Computed values

formula	symmetry	method	bulk modulus B0 [GPa]
Hf3ZrPt4	#6	r2SCAN meta-GGA	187
Ag2CdSnBr6	R3	PET-MAD-S 1.6 (machine-learned potential)	34